Simulation summary

Task: estimate the r²SCAN result for Zn2InGa2 (space group I4/mmm).
Answer: volume of the unit cell (10 atoms) 186.8 Å³

Q: What does PET-OMat-S (machine-learned potential) give for RbCrS2 (space group C2/c) (remark: doubtful: it relaxed to a cell whose proportions differ from the given one's by over 8%)?
A: The volume of the unit cell (16 atoms) is 438.7 Å³.

Q: What does r²SCAN give for samarium tantalate (space group Cmc2_1)?
A: The volume of the unit cell (Z = 4) is 318.2 Å³.

Q: What does r2SCAN+D4 give for B2 YAu (space group Pm-3m)?
A: The volume of the unit cell is 45.64 Å³ and the number of formula units Z is 1.

Task: estimate the r²SCAN result for GeSc2Te4 (space group I-4m2).
Answer: volume of the unit cell 409.0 Å³ and number of formula units Z 2

Task: estimate the PBEsol result for Mg4Pd3AuAl2 (space group C2).
Answer: volume of the unit cell (20 atoms) 350.8 Å³ and volume per atom 17.54 Å³

Task: estimate the PBEsol result for Cd5Mg3S7Te (space group Cm).
Answer: volume of the unit cell 799.0 Å³ and number of atoms in the cell 32

Task: estimate the MACE-MPA-0 (machine-learned potential) result for titanium monoxide (space group P-62m).
Answer: volume of the unit cell (6 atoms) 61.82 Å³

Q: What does r2SCAN+D3(BJ) give for CsKAgSb (space group Ama2)?
A: The volume of the unit cell (Z = 4) is 602.1 Å³.

Task: estimate the r²SCAN result for In3GaNAs3 (space group Amm2).
Answer: volume of the unit cell (16 atoms) 377.3 Å³

Q: What does LDA give for Fe2Sb2PS (space group Pm)?
A: The volume of the unit cell (6 atoms) is 95.22 Å³ and the volume per atom is 15.87 Å³.

Q: What does optB88-vdW give for TaReS3Te (space group P3m1)?
A: The volume of the unit cell (Z = 1) is 126.9 Å³.

Q: What does MS0 give for magnesium hafnate (space group R-3)?
A: The volume of the unit cell (hexagonal axes) is 340.3 Å³ and the number of atoms in the cell is 30.

Q: What does PBEsol give for PbSnSTe (space group R3m)?
A: The volume of the unit cell (hexagonal axes) is 336.0 Å³ and the number of formula units Z is 3.

Q: What does GAM give for Cd4MgTe5 (space group R-3m)?
A: The volume of the unit cell (hexagonal axes) is 933.1 Å³ and the number of formula units Z is 3.

Task: estimate the HSE06 result for USbTe (space group P4/nmm).
Answer: volume of the unit cell (Z = 2) 175.2 Å³

Q: What does r²SCAN give for BaBiO3 (space group Pm-3m)?
A: The volume of the unit cell (Z = 1) is 83.71 Å³ and the volume per atom is 16.74 Å³.

Q: What does PBE+D3(BJ) give for KCuO (space group I4/mmm)?
A: The volume of the unit cell is 468.3 Å³ and the number of formula units Z is 8.

Task: estimate the r²SCAN result for SrAs2P (space group C2/m).
Answer: volume of the unit cell 391.4 Å³ and number of atoms in the cell 16

Task: estimate the PBEsol result for D022 niobium trialuminide (space group I4/mmm).
Answer: volume of the unit cell 125.3 Å³ and number of formula units Z 2

Q: What does PET-MAD-S 1.6 (machine-learned potential) give for Na3LiI4 (space group R-3m)?
A: The volume of the unit cell (hexagonal axes) is 756.1 Å³ and the number of formula units Z is 3.

Task: estimate the r²SCAN result for Na2BaUOS4 (space group Imm2).
Answer: volume of the unit cell 456.5 Å³ and number of atoms in the cell 18

Task: estimate the MACE-MPA-0 (machine-learned potential) result for MnFe2Co4Ni5 (space group Pmmm).
Answer: volume of the unit cell (Z = 1) 135.2 Å³

Q: What does AM05 give for Cs2VI3F (space group Immm)?
A: The volume of the unit cell (Z = 2) is 507.4 Å³ and the volume per atom is 36.24 Å³.